Calculated properties

Compound	Space group	Method	Result
C5H7CdCl2NO2	P212121	r2SCAN+rVV10	H–O nearest-neighbor distance 0.98 angstrom; H–C nearest-neighbor distance 1.08 angstrom; N–O nearest-neighbor distance 1.33 angstrom; Cd–O nearest-neighbor distance 2.32 angstrom; Cd–Cl nearest-neighbor distance 2.59 angstrom
I4mm BaSrTi2O6(100) [perovskite (110)] on R3c BiAlO3(11-20)	-	r2SCAN+rVV10	minimum atom–atom distance between film and substrate 1.86 angstrom